First-principles data

[r2SCAN+rVV10] GeCrTe3 (R-3, #148): unit cell volume (hexagonal axes) = 850.0 Å³, number of formula units Z = 6
[LDA] rhombohedral perovskite CsGeCl3: unit cell volume (hexagonal axes, Z = 3) = 409.2 Å³